BiIn2Se4 (#74), at 300 K by r2SCAN+rVV10 (remark: metallic, and in good metals electrons carry most of the heat; the lattice part leaves out scattering by electrons, so may be too high) -> κ_L ∥ a (within one 100 nm grain) 0.64 W/(m·K), phonon thermal conductivity in the b direction inside one 100 nm grain 0.66 W/(m·K), lattice thermal conductivity along the c axis within a single 100 nm grain 0.58 W/(m·K)